Simulation summary

With r2SCAN meta-GGA, we obtain for LaRuGe3 in I4mm, tetragonal a bare Drude plasma energy of 3.96 eV, a minimum unscreened ħω_p over polarizations of 3.46 eV, a lowest plasmon frequency of 15.55 eV, a plasmonic figure of merit −ε′/ε″ at 633 nm of 0.02, a solar absorptivity of the opaque material of 45 % and a visible light transmission (VLT) through a 10 nm film of 22 %. Calculations on W2CrMn3 in R-3m, rhombohedral with r2SCAN meta-GGA yield a bare Drude plasma energy of 3.77 eV, a lowest plasmon frequency of 22.62 eV, a solar absorptivity of the opaque material of 40 %, a visible light transmission (VLT) through a 10 nm film of 13 %, a spectral extent of optical hyperbolicity of 0.00 eV and a mean imaginary part of the interband dielectric function from 800 to 2500 nm of 42. With r2SCAN meta-GGA, we obtain for C14 NdOs2 a bare Drude plasma energy of 3.94 eV, a minimum unscreened ħω_p over polarizations of 3.87 eV, a lowest plasmon frequency of 14.93 eV, a plasmonic figure of merit −ε′/ε″ at 633 nm of 0.13, a solar absorptivity of the opaque material of 36 % and a visible light transmission (VLT) through a 10 nm film of 15 %. Calculations on In2Ga4Sn3 in C2/m, monoclinic with r2SCAN meta-GGA yield a bare Drude plasma energy of 7.71 eV, a minimum unscreened ħω_p over polarizations of 6.75 eV, a lowest plasmon frequency of 12.92 eV, a plasmonic figure of merit −ε′/ε″ at 633 nm of 1.6, a solar absorptivity of the opaque material of 13 % and a visible light transmission (VLT) through a 10 nm film of 12 %. With r2SCAN meta-GGA, we obtain for CaLa2GeN in P4/mmm, tetragonal a bare Drude plasma energy of 3.37 eV, a minimum unscreened ħω_p over polarizations of 3.21 eV, a lowest plasmon frequency of 7.02 eV, a solar absorptivity of the opaque material of 59 %, a visible light transmission (VLT) through a 10 nm film of 35 % and a spectral extent of optical hyperbolicity of 0.00 eV. Calculations on MnFeCo2 in P4/mmm with r2SCAN meta-GGA yield a bare Drude plasma energy of 4.47 eV, a lowest plasmon frequency of 7.48 eV, a solar absorptivity of the opaque material of 44 %, a visible light transmission (VLT) through a 10 nm film of 19 %, a spectral extent of optical hyperbolicity of 0.00 eV and a mean imaginary part of the interband dielectric function from 800 to 2500 nm of 27. With r2SCAN meta-GGA, we obtain for LaSc3Au2 in Pmc21 a bare Drude plasma energy of 2.11 eV, a minimum unscreened ħω_p over polarizations of 1.50 eV, a lowest plasmon frequency of 11.88 eV, a plasmonic figure of merit −ε′/ε″ at 633 nm of 0.20, a solar absorptivity of the opaque material of 44 % and a visible light transmission (VLT) through a 10 nm film of 30 %. Calculations on HoNiGa2 in Cmcm, orthorhombic with r2SCAN meta-GGA yield a bare Drude plasma energy of 4.04 eV, a minimum unscreened ħω_p over polarizations of 3.23 eV, a lowest plasmon frequency of 14.59 eV, a plasmonic figure of merit −ε′/ε″ at 633 nm of 0.20, a solar absorptivity of the opaque material of 44 % and a visible light transmission (VLT) through a 10 nm film of 26 %. With r2SCAN meta-GGA, we obtain for Pd4Au3Sb in I4/mmm a bare Drude plasma energy of 5.42 eV, a minimum unscreened ħω_p over polarizations of 4.70 eV, a plasmonic figure of merit −ε′/ε″ at 633 nm of 0.28, a solar absorptivity of the opaque material of 37 %, a visible light transmission (VLT) through a 10 nm film of 26 % and a spectral extent of optical hyperbolicity of 0.00 eV. With r2SCAN meta-GGA, we obtain for ScHf5N5 in C2/m, monoclinic a bare Drude plasma energy of 4.12 eV, a minimum unscreened ħω_p over polarizations of 3.82 eV, a lowest plasmon frequency of 18.55 eV, a plasmonic figure of merit −ε′/ε″ at 633 nm of 0.36, a solar absorptivity of the opaque material of 41 % and a visible light transmission (VLT) through a 10 nm film of 32 %. With r2SCAN meta-GGA, we obtain for Hf2TiAl3 in P63/mmc, hexagonal a bare Drude plasma energy of 2.32 eV, a minimum unscreened ħω_p over polarizations of 1.94 eV, a lowest plasmon frequency of 16.62 eV, a plasmonic figure of merit −ε′/ε″ at 633 nm of 0.00, a solar absorptivity of the opaque material of 43 % and a visible light transmission (VLT) through a 10 nm film of 24 %. Calculations on MgHfPt4Si2 in Amm2, orthorhombic with r2SCAN meta-GGA yield a bare Drude plasma energy of 3.61 eV, a minimum unscreened ħω_p over polarizations of 2.62 eV, a lowest plasmon frequency of 19.46 eV, a solar absorptivity of the opaque material of 51 %, a visible light transmission (VLT) through a 10 nm film of 26 % and a spectral extent of optical hyperbolicity of 0.00 eV. With r2SCAN meta-GGA, we obtain for WMo3 in Cmmm, orthorhombic a bare Drude plasma energy of 8.15 eV, a minimum unscreened ħω_p over polarizations of 8.05 eV, a lowest plasmon frequency of 11.03 eV, a solar absorptivity of the opaque material of 35 %, a visible light transmission (VLT) through a 10 nm film of 14 % and a spectral extent of optical hyperbolicity of 0.00 eV. With r2SCAN meta-GGA, we obtain for YMgRh2 in P4/mmm, tetragonal a bare Drude plasma energy of 5.25 eV, a minimum unscreened ħω_p over polarizations of 4.87 eV, a lowest plasmon frequency of 9.62 eV, a plasmonic figure of merit −ε′/ε″ at 633 nm of 0.48, a solar absorptivity of the opaque material of 38 % and a visible light transmission (VLT) through a 10 nm film of 36 %. With r²SCAN+rVV10, we obtain for AgPtSe4 in Imma, orthorhombic a bare Drude plasma energy of 1.89 eV, a minimum unscreened ħω_p over polarizations of 0.74 eV, a lowest plasmon frequency of 18.02 eV, a solar absorptivity of the opaque material of 60 %, a visible light transmission (VLT) through a 10 nm film of 26 % and a spectral extent of optical hyperbolicity of 0.31 eV. Calculations on BaCa2IrO5 in Immm, orthorhombic with r2SCAN meta-GGA yield a bare Drude plasma energy of 2.52 eV, a minimum unscreened ħω_p over polarizations of 0.14 eV, a lowest plasmon frequency of 2.01 eV, a width of the transparency window above the plasmon of 1.90 eV, a solar absorptivity of the opaque material of 71 % and a visible light transmission (VLT) through a 10 nm film of 94 %.